When MgTcH8 (P-1) is calculated with r2SCAN, the unit cell volume (20 atoms) is 157.6 Å³ and the volume per atom is 7.880 Å³.

We ran LDA on IrAgNi2Al4 (I4mm) and found that its unit cell volume (Z = 2) is 207.6 Å³.

We ran MACE-MPA-0 (machine-learned potential) on ZnHgSSe (R3m) and found that its unit cell volume (hexagonal axes) is 304.1 Å³ and its number of formula units Z is 3.

We ran LAK on cubic Sc2O3 (Ia-3) and found that its unit cell volume is 971.2 Å³ and its number of atoms in the cell is 80.

We ran r2SCAN on Hf₇AsO₁₆ (P1) and found that its unit cell volume (48 atoms) is 538.6 Å³ and its volume per atom is 11.22 Å³.

We ran PBE on SnSiO₄ (P2₁) (remark: doubtful) and found that its unit cell volume is 198.4 Å³ and its number of formula units Z is 2.

When Y₈MnGa₃ (P6₃mc) is calculated with PBE, the unit cell volume (Z = 2) is 614.9 Å³.

When SrTi₂SnO₆ (Amm2) is calculated with r2SCAN, the unit cell volume is 267.2 Å³ and the number of atoms in the cell is 20.